First-principles data

Within r²SCAN+rVV10 with HSE06 band edges, a tellurium dopant on a sulfur site (Te_S) in 2H-moly disulfide (under the most favorable growth conditions for the defect) is found to have an E_f(q = 0, EF = E_VBM) of 0.22 eV.

Interstitial strontium (Sr_i) in monoclinic strontium dialuminate (space group C2/c, No. 15) (under the most favorable growth conditions for the defect) was studied in r²SCAN with HSE06 band edges (remark: further charges may be stable), where its E_f(q = +2, EF = E_VBM) equals -5.60 eV.

Within r²SCAN with HSE06 band edges, a fluorine dopant on an oxygen site (F_O) in monoclinic SrMgB2O5 (space group P21/c, No. 14) (Wyckoff position 4e (0.13, 0.18, 0.88), at the chemical potential limit most favorable to the defect) is found to have an E_f(q = +1, EF = E_VBM) of -2.41 eV, an E_f(q = 0, EF = E_VBM) of 2.84 eV and an E_f(q = -1, EF = E_VBM) of 6.94 eV.

A cadmium monovacancy (V_Cd) in cubic ordered Hg0.125Cd0.875Te (space group F-43m, No. 216) (24g site at (0.0, 0.25, 0.25), under growth conditions most favorable to the defect) was studied in r²SCAN+rVV10 with HSE06 band edges, where its E_f(q = +2, EF = E_VBM) equals 1.60 eV, its E_f(q = 0, EF = E_VBM) equals 1.52 eV and its E_f(q = -2, EF = E_VBM) equals 2.41 eV.

Within r²SCAN+rVV10 with HSE06 band edges, F on O's site in C6H4CsNO3 (space group P21/c) (site 4e at 0.14 0.49 0.16, in equilibrium with the phases into which the crystal would decompose) (remark: further charges may be stable) is found to have an E_f(q = 0, EF = E_VBM) of 1.88 eV and an E_f(q = -1, EF = E_VBM) of 6.36 eV.

Within r²SCAN+rVV10 with HSE06 band edges, an indium monovacancy (V_In) in ZB indium monophosphide (under the most favorable growth conditions for the defect) (remark: further charges may be stable) is found to have an E_f(q = +1, EF = E_VBM) of 2.00 eV, an E_f(q = 0, EF = E_VBM) of 3.12 eV, an E_f(q = -1, EF = E_VBM) of 4.38 eV and an E_f(q = -3, EF = E_VBM) of 6.10 eV.

A chromium dopant on a lithium site (Cr_Li) in rhombohedral octalithium plumbate (space group R-3, No. 148) (at (0.02, 0.37, 0.88), Wyckoff 18f, defect E_form minimized over allowed chemical potentials) was studied in r²SCAN with HSE06 band edges (remark: further charges may be stable), where its E_f(q = +5, EF = E_VBM) equals -3.63 eV, its E_f(q = +4, EF = E_VBM) equals -3.74 eV, its E_f(q = +3, EF = E_VBM) equals -3.23 eV, its E_f(q = +2, EF = E_VBM) equals -0.78 eV, its E_f(q = +1, EF = E_VBM) equals 1.90 eV and its E_f(q = 0, EF = E_VBM) equals 4.94 eV.

Within r²SCAN with HSE06 band edges, a magnesium antisite on the zinc site (Mg_Zn) in trigonal Mg2ZnP2 (space group P3m1, No. 156) (under the most favorable growth conditions for the defect) is found to have an E_f(q = 0, EF = E_VBM) of 0.15 eV.

Within r²SCAN+rVV10 with HSE06 band edges, an iodine dopant on a tellurium site (I_Te) in sulvanite-type copper tantalum telluride (under the most favorable growth conditions for the defect) (remark: further charges may be stable) is found to have an E_f(q = +1, EF = E_VBM) of 0.59 eV and an E_f(q = -1, EF = E_VBM) of 3.71 eV.

A praseodymium monovacancy (V_Pr) in cubic NaPrTe2 (space group Fd-3m, No. 227) (under the most favorable growth conditions for the defect) was studied in r²SCAN+rVV10 with HSE06 band edges (remark: further charges may be stable), where its E_f(q = +3, EF = E_VBM) equals 1.43 eV, its E_f(q = +2, EF = E_VBM) equals 1.48 eV, its E_f(q = +1, EF = E_VBM) equals 1.59 eV, its E_f(q = 0, EF = E_VBM) equals 2.72 eV, its E_f(q = -1, EF = E_VBM) equals 3.21 eV and its E_f(q = -2, EF = E_VBM) equals 3.86 eV.

Within r²SCAN with HSE06 band edges, a lanthanum dopant on a strontium site (La_Sr) in monoclinic strontium molybdate(VI) (space group P21/c, No. 14) (under the most favorable growth conditions for the defect) (remark: further charges may be stable) is found to have an E_f(q = +1, EF = E_VBM) of -3.84 eV and an E_f(q = 0, EF = E_VBM) of 0.97 eV.

Within r²SCAN+rVV10 with HSE06 band edges, an aluminum dopant on a germanium site (Al_Ge) in monoclinic PdGeSeS2 (space group C2/m, No. 12) (under the most favorable growth conditions for the defect) is found to have an E_f(q = +1, EF = E_VBM) of 1.75 eV, an E_f(q = 0, EF = E_VBM) of 1.59 eV and an E_f(q = -1, EF = E_VBM) of 1.73 eV.

Within r²SCAN+rVV10 with HSE06 band edges, a fluorine dopant on a selenium site (F_Se) in triclinic BaAg2SnSeS3 (space group P1, No. 1) (under the most favorable growth conditions for the defect) is found to have an E_f(q = +1, EF = E_VBM) of 1.64 eV and an E_f(q = -1, EF = E_VBM) of 2.23 eV.

An oxygen monovacancy (V_O) in triclinic ordered Hf0.875Zr0.125O2 (space group P-1, No. 2) (2i site, fractional coordinates 0.24, 0.95, 0.36, growth regime where this defect forms most readily) was studied in r²SCAN with HSE06 band edges (remark: further charges may be stable), where its E_f(q = +2, EF = E_VBM) equals -6.16 eV, its E_f(q = +1, EF = E_VBM) equals -2.73 eV and its E_f(q = 0, EF = E_VBM) equals 1.31 eV.

Within r²SCAN with HSE06 band edges, a cerium dopant on a cadmium site (Ce_Cd) in orthorhombic CdSiAsP (space group I212121, No. 24) (under the most favorable growth conditions for the defect) is found to have an E_f(q = +2, EF = E_VBM) of 1.13 eV and an E_f(q = +1, EF = E_VBM) of 1.06 eV.

A titanium dopant on an aluminum site (Ti_Al) in monoclinic AlICl6 (space group P21, No. 4) (equilibrated with the crystal's decomposition phases) was studied in r²SCAN+rVV10 with HSE06 band edges, where its E_f(q = +1, EF = E_VBM) equals -0.06 eV, its E_f(q = 0, EF = E_VBM) equals 1.69 eV and its E_f(q = -1, EF = E_VBM) equals 3.11 eV.

B vacancy in CaB4O7 (space group Pmn21) (site 4b at 0.25 0.82 0.02, in the growth that favours it most) was studied in r²SCAN with HSE06 band edges (remark: further charges may be stable), where its E_f(q = -3, EF = E_VBM) equals 12.72 eV.

Within r²SCAN+rVV10 with HSE06 band edges, hydrogen in an interstitial position (H_i) in orthorhombic Rb2Pt3S4 (space group Fmmm, No. 69) (under the most favorable growth conditions for the defect) is found to have an E_f(q = +1, EF = E_VBM) of 0.77 eV, an E_f(q = 0, EF = E_VBM) of 2.27 eV and an E_f(q = -1, EF = E_VBM) of 4.55 eV.

Within r²SCAN+rVV10 with HSE06 band edges, La on Sr's site in SrMg2Sb2 (space group P-3m1) (in the growth that favours it most) is found to have an E_f(q = +1, EF = E_VBM) of -1.11 eV and an E_f(q = 0, EF = E_VBM) of 0.36 eV.

Within r²SCAN with HSE06 band edges, interstitial sulfur (S_i) in CuAu-ordered copper indium disulfide (space group P-4m2, No. 115) (under the most favorable growth conditions for the defect) (remark: further charges may be stable) is found to have an E_f(q = 0, EF = E_VBM) of 1.78 eV and an E_f(q = -1, EF = E_VBM) of 3.46 eV.

Within r²SCAN with HSE06 band edges, Pm on Sr's site in SrZnAsF (space group P4/nmm) (in the growth that favours it most) (remark: further charges may be stable) is found to have an E_f(q = +1, EF = E_VBM) of -0.41 eV and an E_f(q = 0, EF = E_VBM) of 1.08 eV.

Within r²SCAN with HSE06 band edges, a chlorine dopant on an oxygen site (Cl_O) in rutile germanium(IV) oxide (space group P42/mnm, No. 136) (under the most favorable growth conditions for the defect) (remark: further charges may be stable) is found to have an E_f(q = 0, EF = E_VBM) of 4.94 eV.

A fluorine dopant on an oxygen site (F_O) in tetragonal magnesium gallium oxide (space group P4122, No. 91) (8d (0.01, 0.26, 0.75), at the defect's most favourable chemical potentials) was studied in r²SCAN with HSE06 band edges (remark: further charges may be stable), where its E_f(q = +1, EF = E_VBM) equals -2.69 eV.

Within r²SCAN with HSE06 band edges, interstitial magnesium (Mg_i) in hexagonal Mg2Mo3O8 (space group P63mc, No. 186) (under the most favorable growth conditions for the defect) (remark: further charges may be stable) is found to have an E_f(q = +2, EF = E_VBM) of -2.30 eV.